Calculations on La8IrIn2 (C2/m) with r²SCAN yield an electron occupation of the 5d subshell per lanthanum atom of 2.3, an E<sub>F</sub>-referenced center of mass of the occupied La 5d partial DOS of -1.40 eV, an electron occupation of the 4f subshell per lanthanum atom of 0.1, an E<sub>F</sub>-referenced center of mass of the occupied La 4f partial DOS of -1.16 eV, an electron occupation of the 5d subshell per iridium atom of 7.9 and an E<sub>F</sub>-referenced center of mass of the occupied Ir 5d partial DOS of -2.88 eV.
Calculations on NiLaSi (No. 187) with r²SCAN yield an electron occupation of the 3p subshell per silicon atom of 3.1 and an E<sub>F</sub>-referenced center of mass of the occupied Si 3p partial DOS of -2.36 eV.
With r²SCAN, we obtain for AlGaPt<sub>2</sub>Ti<sub>2</sub> (No. 187) an electron occupation of the 3d subshell per titanium atom of 2.8, an E<sub>F</sub>-referenced center of mass of the occupied Ti 3d partial DOS of -2.10 eV, an electron occupation of the 5d subshell per platinum atom of 8.9, an E<sub>F</sub>-referenced center of mass of the occupied Pt 5d partial DOS of -4.20 eV, an electron occupation of the 4s subshell per gallium atom of 1.2 and an E<sub>F</sub>-referenced center of mass of the occupied Ga 4s partial DOS of -7.53 eV.
With r²SCAN, we obtain for Zr<sub>8</sub>La (No. 139) an electron occupation of the 5d subshell per lanthanum atom of 2.8, an E<sub>F</sub>-referenced center of mass of the occupied La 5d partial DOS of -1.51 eV, an electron occupation of the 4f subshell per lanthanum atom of 0.2, an E<sub>F</sub>-referenced center of mass of the occupied La 4f partial DOS of -0.75 eV, an electron occupation of the 4d subshell per zirconium atom of 3.1 and an E<sub>F</sub>-referenced center of mass of the occupied Zr 4d partial DOS of -1.36 eV.
With r²SCAN, we obtain for CmSiBO<sub>5</sub> (No. 144) an electron occupation of the 2p subshell per boron atom of 1.1, an occupied B 2p band center relative to the valence band maximum of -6.34 eV, an electron occupation of the 2p subshell per oxygen atom of 5.0 and an occupied O 2p band center relative to the valence band maximum of -3.36 eV.
Calculations on Au<sub>8</sub>Si (No. 139) with r²SCAN yield an electron occupation of the 5d subshell per gold atom of 9.7, an E<sub>F</sub>-referenced center of mass of the occupied Au 5d partial DOS of -4.49 eV, an electron occupation of the 3p subshell per silicon atom of 2.9 and an E<sub>F</sub>-referenced center of mass of the occupied Si 3p partial DOS of -4.36 eV.
Calculations on V<sub>3</sub>SnS<sub>6</sub> (No. 193) with r²SCAN yield an electron occupation of the 5s subshell per tin atom of 1.9, an occupied Sn 5s band center relative to the valence band maximum of -6.04 eV, an electron occupation of the 5p subshell per tin atom of 1.6, an electron occupation of the 3d subshell per vanadium atom of 3.8, an occupied V 3d band center relative to the valence band maximum of -2.49 eV and an electron occupation of the 3p subshell per sulfur atom of 4.5.
Calculations on CuRhO2 (P63/mmc) with r²SCAN yield an electron occupation of the 3d subshell per copper atom of 9.6, an occupied Cu 3d band center relative to the valence band maximum of -1.86 eV, an electron occupation of the 4d subshell per rhodium atom of 7.3, an occupied Rh 4d band center relative to the valence band maximum of -2.48 eV, an electron occupation of the 2p subshell per oxygen atom of 4.9 and an occupied O 2p band center relative to the valence band maximum of -5.42 eV.
With r²SCAN, we obtain for Pa<sub>2</sub>Ba<sub>2</sub>O<sub>7</sub> (No. 74) an electron occupation of the 2p subshell per oxygen atom of 4.8 and an occupied O 2p band center relative to the valence band maximum of -1.87 eV.
With r²SCAN, we obtain for AgCaSr<sub>2</sub> (No. 99) an electron occupation of the 4d subshell per silver atom of 9.9 and an E<sub>F</sub>-referenced center of mass of the occupied Ag 4d partial DOS of -4.89 eV.
With r²SCAN+rVV10, we obtain for InRb<sub>4</sub>AsCl<sub>12</sub> (No. 123) an electron occupation of the 4p subshell per rubidium atom of 6.0, an occupied Rb 4p band center relative to the valence band maximum of -8.79 eV, an electron occupation of the 5s subshell per indium atom of 0.8, an occupied In 5s band center relative to the valence band maximum of -5.75 eV, an electron occupation of the 5p subshell per indium atom of 1.5 and an electron occupation of the 4s subshell per arsenic atom of 0.8.
With r²SCAN+rVV10, we obtain for C<sub>17</sub>H<sub>13</sub>ClN<sub>2</sub>O (No. 2) an electron occupation of the 2p subshell per carbon atom of 2.7, an occupied C 2p band center relative to the valence band maximum of -5.22 eV, an electron occupation of the 1s subshell per hydrogen atom of 0.6, an occupied H 1s band center relative to the valence band maximum of -6.40 eV, an electron occupation of the 2p subshell per oxygen atom of 4.5 and an occupied O 2p band center relative to the valence band maximum of -5.15 eV.